Calculated properties

trigonal Zr<sub>2</sub>CuZn<sub>6</sub>(0001) surface (No. 164), d<sub>slab</sub> = 11.0 Å
functional: PET-OMAD-S (machine-learned potential)
surface formation energy: 1.3 J/m²

Y2NiSnSe6 (P1)
functional: r2SCAN+rVV10
remark: the magnetic order is undecided
maximum on-site magnetic moment: 1.04 μ_B
saturation magnetization: 0.02 T
abs(P(E<sub>F</sub>)): 21 %
magnetic energy difference ΔE = E<sub>other</sub> − E<sub>FM</sub> (lowest-energy other order): 0.0 meV per magnetic atom

rhombohedral Sb<sub>2</sub>TeSe<sub>2</sub> (No. 160), temperature: 600, bands: hse06, carriers: electrons, doping: 19
functional: perturbation theory (r2SCAN)
electronic contribution to the dielectric constant as entered in AMSET: 25.7

rhombohedral Ca<sub>2</sub>MnIr<sub>3</sub> (No. 166)
functional: DFT-r2SCAN
G-modulus: 53 GPa
modulus of elasticity in tension: 141 GPa